Simulation summary

Within r2SCAN+SOC, the (110) surface of TaNbWRu (F-43m) (4.5 Å film) is found to have a D(E) averaged from about 0.2 eV below to about 0.2 eV above EF of 1.041 states/eV per atom.
Within MS1, SnGe5Pb2 (Pmm2) (-2.25% uniaxial strain along [001]) is found to have a D(E) averaged from about 0.2 eV below to about 0.2 eV above EF of 0.128 states/eV per atom.